DFT results

| Formula | Symmetry | Case | Functional | Result | experiment |
|---|---|---|---|---|---|
| hexagonal Be | P6$_3$/mmc | - | PBE | frequency of the lowest Γ-point optical mode (negative values denote imaginary frequencies) 467.2 1/cm; isotropically averaged linear thermal expansion coefficient (TEC) at 300 K 10.18 ×10⁻⁶ K⁻¹; in-plane (⊥ c) coefficient of linear thermal expansion at 300 K 11.24 ×10⁻⁶ K⁻¹; linear thermal expansion coefficient parallel to the c axis at 300 K 8.052 ×10⁻⁶ K⁻¹; Gruneisen gamma at 300 K 1.160; isobaric heat capacity C$_p$ at T = 300 K 15.79 J/(mol K) | linear thermal expansion coefficient = 11.6 10⁻⁶/K (wire), linear thermal expansion coefficient = 12 10⁻⁶/K (α, hcp, in the basal plane, 293 K), linear thermal expansion coefficient = 11.1 10⁻⁶/K (hcp, along c, 323 K, X-ray diffraction), Grüneisen parameter = 1.16, heat capacity = 16.5 J/(mol K) (298 K) |
| HoPd5Ge3 | No. 38 | - | a learned potential, quasi-harmonic to first order, at constant pressure, on a structure that the potential relaxed and DFT didn't | heat capacity at constant pressure at 300 K by a learned potential 221.4 J/(mol K) | - |
| trigonal Al$_5$BN$_6$ | P31m | - | PET-OMAD-S (machine-learned potential) | isotropically averaged linear thermal expansion coefficient (TEC) at 300 K 3.132 ×10⁻⁶ K⁻¹; Gruneisen gamma at 300 K 0.805; isobaric heat capacity C$_p$ at T = 300 K 175.3 J/(mol K); entropy at 298.15 K 115.51 J/(mol K) | - |
| L10 PtZn | P4/mmm | - | PBEsol | frequency of the lowest Γ-point optical mode (negative values denote imaginary frequencies) 160.4 1/cm; isotropically averaged linear thermal expansion coefficient (TEC) at 300 K 10.93 ×10⁻⁶ K⁻¹; Gruneisen gamma at 300 K 2.338; isobaric heat capacity C$_p$ at T = 300 K 49.24 J/(mol K); entropy at 298.15 K 74.80 J/(mol K) | - |
| tetragonal PbTcO$_4$ | I4$_1$/a | double counting: following, kelvin: 600 | PBEsol+DMFT at 600 K | magnetic-ion share of the DMFT DOS at the gap edge where that share is smaller (0 if gapless or if a wide band sets the gap) 0.0 %; electronic heat capacity coefficient by DMFT 17.4 mJ/(mol K²) | - |
| hexagonal ScOsSn | P$\bar{6}$2m | element: Sn | a learned potential, harmonic, at constant volume, on a structure that the potential relaxed and DFT didn't | lattice specific heat C$_v$ at 298 K (harmonic phonons, ML potential) 71.1 J/(mol K) | - |
| tetragonal Tl$_2$HgGeTe$_4$ | I$\bar{4}$2m | - | PBEsol, quasi-harmonic to first order, at constant pressure, with the electrons' part, if any | C$_p$ at 300 K (PBEsol) 204.0 J/(mol K) | - |
| 2H-SiC | - | at p = 6 GPa | PBEsol | entropy at 298.15 K 16.780 J/(mol K) | SiC (phase not stated) at ambient pressure: standard entropy = 17 J/(mol K) (298 K) |